r²SCAN gives LaCu2GeN (Cmcm) a D(EF) of 0.35 per eV per atom.

r²SCAN gives La2PdSn2 intermetallic (C2/m) a D(EF) of 0.58 per eV per atom.

r2SCAN+rVV10 predicts that InSn2Bi intermetallic (P4/mmm) has a D(EF) of 0.53 per eV per atom.

r²SCAN gives La4InN (Cmcm) a D(EF) of 0.75 per eV per atom.

r2SCAN+rVV10 predicts that BaAgN (C2/m) has a D(EF) of 0.47 per eV per atom.

r2SCAN+rVV10 predicts that Fr2Te2Se3 (C2/m) has a D(EF) of 0.072 per eV per atom.

r²SCAN gives Ni3Cu intermetallic (Pnma) a D(EF) of 0.98 per eV per atom.

r²SCAN predicts that LaNiIn4 intermetallic (Cmcm) has a D(EF) of 0.37 per eV per atom.

r²SCAN gives NiRuPt6 (C2/m) a D(EF) of 1.07 per eV per atom.

r²SCAN gives Cu2AsSe2S (Cmc2_1) a D(EF) of 0.56 per eV per atom.

r²SCAN predicts that LiMgPtSb (lithium magnesium platinum antimonide) (F-43m) has a D(EF) of 0.080 per eV per atom.

r²SCAN gives LaFe2GeP (I4mm) a D(EF) of 0.31 per eV per atom.